{"formula": "MgZnO2", "sg": "P4/nmm", "case": "-1% biaxial strain in the (001) plane", "xc": "r2SCAN meta-GGA", "cell volume per atom [A^3/atom]": 9.4}
{"formula": "pyrochlore Dy2V2O7", "xc": "HSE06 hybrid DFT", "remark": "4f levels left out", "calculated VBM–CBM gap [eV]": 2.03}
{"formula": "HfRu2Zn", "sg": "P4/mmm", "xc": "r2SCAN meta-GGA", "Hf 5d PDOS per atom integrated over occupied states": 2.9, "normalized first moment of the occupied Hf 5d projected density of states about EF [eV]": -2.45, "Ru 4d PDOS per atom integrated over occupied states": 7.6, "normalized first moment of the occupied Ru 4d projected density of states about EF [eV]": -1.94, "Zn 3d PDOS per atom integrated over occupied states": 9.9, "normalized first moment of the occupied Zn 3d projected density of states about EF [eV]": -6.85}
{"formula": "cubic ZrB12(110) on monoclinic Ba2TiO4(10-1)", "xc": "r²SCAN+rVV10 with HSE06 band edges", "remark": "this method failed a lab check: a barrier's change between two metals on one substrate", "φBn [eV]": 1.18, "φBp [eV]": 4.58}
{"formula": "amorphous Si23Ge14Se63", "xc": "r²SCAN with HSE06's shift", "remark": "a learned potential made the glass", "index of refraction at 1550 nm": 2.287}
{"formula": "Y2Ge2O7", "sg": "C2/m", "case": "holes", "xc": "r²SCAN + spin-orbit coupling", "S at carrier concentration 1e+18 cm⁻³ and T = 300 K [μV/K]": 712, "S at carrier concentration 1e+19 cm⁻³ and T = 300 K [μV/K]": 514, "S at carrier concentration 1e+20 cm⁻³ and T = 300 K [μV/K]": 319, "S at carrier concentration 1e+21 cm⁻³ and T = 300 K [μV/K]": 147}
{"formula": "monoclinic ZrO2", "case": "Ca–vacancy defect pair (Ca_Zr–V_O)", "xc": "r2SCAN meta-GGA", "remark": "the host may rearrange around Ca_Zr–v_O(+2); a lower state of Ca_Zr–v_O(+2) may be missing", "ε(+2/0) − Ev [eV]": 0.19}
{"formula": "MgAlF6", "sg": "Fm-3m", "xc": "r2SCAN meta-GGA", "unscreened free-electron (Drude) plasma energy [eV]": 1.60, "ħω of the lowest plasmon [eV]": 1.51, "transparency window width above the plasmon energy [eV]": 15.32, "average interband dielectric loss factor ε″ over the 800–2500 nm band": 0.94}
{"formula": "Tl3PbZn2F9", "sg": "P-3m1", "xc": "r2SCAN meta-GGA", "conduction-band effective mass [m₀]": 0.97}
{"formula": "TiMo3", "sg": "Immm", "xc": "r2SCAN meta-GGA", "lightness in the CIE L*a*b* color space": 83, "color coordinate a*": 1, "color parameter b*": 2, "CIELAB chroma": 2}
{"formula": "Pt5Zn4Ga", "sg": "P4/mmm", "xc": "r2SCAN meta-GGA", "spectral width of the hyperbolic regime [eV]": 0.00, "average interband dielectric loss factor ε″ over the 800–2500 nm band": 17}
{"formula": "HfTi2Ni4Sb4", "sg": "I-42m", "xc": "r²SCAN + spin-orbit coupling", "remark": "The undoped crystal's own electrons and holes change the coefficient by 10 μV/K or more up to 10¹⁸ per cm³ at 600 K and up to 10¹⁹ at 900 K, and the second set's often at heavier doping and lower temperature too. Those values, of which some even have their sign reversed, hang on the gap, and on giving electrons and holes the same relaxation time. HSE06 gives these bands a gap of 0.88 eV", "intrinsic Seebeck coefficient at 600 K [μV/K]": -69, "intrinsic Seebeck coefficient at 900 K [μV/K]": -107}
{"formula": "BaSrSnBiO6", "sg": "F-43m", "xc": "AM05", "remark": "doubtful: it includes the strain energy of another functional's geometry", "ΔEf [eV/atom]": -1.89}
{"formula": "GdCrCl6", "sg": "C2", "xc": "HSE06 hybrid DFT", "calculated VBM–CBM gap [eV]": 4.02}
{"formula": "Hf6RhIr5", "sg": "C2/m", "xc": "r2SCAN meta-GGA", "reflectance at 450 nm [%]": 44, "reflectance at 550 nm [%]": 52, "reflectance at 633 nm [%]": 52, "reflectance at 650 nm [%]": 52}
{"formula": "Sc4Se3STe2", "sg": "C2", "xc": "DFT (PBEsol)", "remark": "doubtful", "static dielectric constant κ": 23.9}
{"formula": "hexagonal BaTiSe3", "case": "electrons as charge carriers", "xc": "r²SCAN + spin-orbit coupling", "remark": "The undoped crystal's own electrons and holes change the coefficient by 10 μV/K or more up to 10²⁰ per cm³ at 300 K, up to 10²¹ at 600 K and up to 10²¹ at 900 K, and the second set's often at heavier doping and lower temperature too. Those values, of which some even have their sign reversed, hang on the overlap, and on giving electrons and holes the same relaxation time. r2SCAN can close a real gap. HSE06 gives these bands no gap", "S at carrier concentration 1e+18 cm⁻³ and T = 900 K [μV/K]": 13, "S at carrier concentration 1e+19 cm⁻³ and T = 900 K [μV/K]": 13, "S at carrier concentration 1e+20 cm⁻³ and T = 900 K [μV/K]": 8, "S at carrier concentration 1e+21 cm⁻³ and T = 900 K [μV/K]": -17}
{"formula": "Zn8SSe7", "sg": "P3m1", "case": "neutral Se vacancy (V_Se) (site 5 of 7), 48-atom cell, from the pure elements", "xc": "MS0", "remark": "doubtful: it includes the strain energy of another functional's geometry", "energy of formation [eV]": 3.79}
{"formula": "In2AlN3", "sg": "Cmc21", "case": "start: r²SCAN", "xc": "GW (G0W0 from r²SCAN)", "calculated VBM–CBM gap [eV]": 2.25}
{"formula": "Ba4CaTe5", "sg": "R-3m", "case": "at 600 K", "xc": "r²SCAN+rVV10", "50% quantile of the κL-weighted phonon frequency distribution [1/cm]": 46, "90% quantile of the κL-weighted phonon frequency distribution [1/cm]": 84}
{"formula": "Ni4AlAs3", "sg": "P-6m2", "xc": "r2SCAN meta-GGA", "shear modulus [GPa]": 51.1, "Young's modulus [GPa]": 138, "Poisson's ratio σ": 0.35, "density ρ [g/cm³]": 7.25, "bulk modulus of elasticity [GPa]": 149, "A^U": 0.62}
{"formula": "SrLaAgSeS2", "sg": "Cmcm", "case": "positive charge carriers (holes)", "xc": "HSE06 + spin-orbit coupling", "S at carrier concentration 1e+18 cm⁻³ and T = 300 K [μV/K]": 528, "S at carrier concentration 1e+19 cm⁻³ and T = 300 K [μV/K]": 334, "S at carrier concentration 1e+20 cm⁻³ and T = 300 K [μV/K]": 168, "S at carrier concentration 1e+21 cm⁻³ and T = 300 K [μV/K]": 59}
{"formula": "FeIr5", "sg": "Cmmm", "case": "-1.2% uniaxial strain along [100]", "xc": "r2SCAN meta-GGA", "unit-cell parameter a [angstrom]": 3.789, "cell parameter along the b axis [angstrom]": 11.49, "c lattice constant [angstrom]": 3.830, "density ρ [g/cm³]": 20.26, "⟨dNN⟩ [angstrom]": 2.684, "distance from iron to the closest atom in its first coordination shell [angstrom]": 2.691}
{"formula": "Sc2Ga3Al", "sg": "Fmmm", "xc": "r2SCAN meta-GGA", "ε2^inter(3 eV)": 18, "ε2^inter(5 eV)": 10}